First-principles data

rhombohedral cesium mercury manganese chloride Cs$_3$Hg$_2$MnCl$_9$ [R$\bar{3}$m] | r2SCAN+U+rVV10 | abs(m$_{spin}$) on Mn (SOC): 4.50 μB
tetragonal Ru-In compound RuIn$_3$ [P4$_2$/mnm], hole transport | HSE06 + SOC | Seebeck coefficient at 900 K and a carrier concentration of 1e+18 cm⁻³: 268 μV K⁻¹ | Seebeck coefficient at 900 K and a carrier concentration of 1e+19 cm⁻³: 344 μV K⁻¹ | Seebeck coefficient at 900 K and a carrier concentration of 1e+20 cm⁻³: 273 μV K⁻¹ | Seebeck coefficient at 900 K and a carrier concentration of 1e+21 cm⁻³: 125 μV K⁻¹
film of cubic calcium(100) on tetragonal copper zinc germanium selenide (001) | r2SCAN+rVV10 | shortest nearest-neighbor distance across the interface: 2.79 Å | interfacial dipole energy: -1.53 eV
Hf3Nb3Sn2 [R32] | r2SCAN | ρλ along the worst axis: 13.4 ×10⁻¹⁶ Ω m²
rhombohedral Sb$_2$SeBr [R$\bar{3}$m] | r2SCAN+rVV10 | EFG tensor eigenvalue V$_{zz}$ for Se: -5.77 ×10²¹ V/m² | EFG asymmetry (Se): 0.00 | EFG tensor eigenvalue V$_{zz}$ for Br: 10.0 ×10²¹ V/m² | EFG asymmetry (Br): 0.00 | size of the Br NMR quadrupolar coupling C$_Q$: 75.0 MHz | highest Br NQR frequency: 37.5 MHz
tetragonal yttrium nickel antimonide Y$_2$Ni$_2$Sb [P4/mbm] | r2SCAN | unscreened Drude plasma energy: 3.24 eV | smallest principal Drude plasma energy ħω_p: 2.72 eV | position of the lowest plasmon resonance: 14.81 eV | quasi-static Q$_{LSPR}$ (−ε$_1$/ε$_2$) at 633 nm: 0.07 | opaque-surface solar absorptance α$_{sol}$: 43 % | daylight transmission at 10 nm thickness: 25 %
rhombohedral nickel palladium oxide Ni$_3$PdO$_6$ [R3], absolute temperature 600 K | r2SCAN+U | lattice contribution to the thermal conductivity parallel to a: 9.2 W m-1 K-1 | lattice thermal conductivity along the b axis: 9.2 W m-1 K-1 | κ$_{lat}$ (c axis): 8.1 W m-1 K-1
SiO$_2$–P$_2$O$_5$ glass (88.9 mol% SiO$_2$, 11.1 mol% P$_2$O$_5$) | r2SCAN+rVV10 (remark: a learned potential made the glass) | specific heat capacity in the harmonic approximation at 100 K: 0.262 kJ/(kg K) | specific heat capacity in the harmonic approximation at 150 K: 0.410 kJ/(kg K) | specific heat capacity in the harmonic approximation at 200 K: 0.535 kJ/(kg K) | specific heat capacity in the harmonic approximation at 250 K: 0.641 kJ/(kg K) | specific heat capacity in the harmonic approximation at 300 K: 0.730 kJ/(kg K) | specific heat capacity in the harmonic approximation at 400 K: 0.869 kJ/(kg K)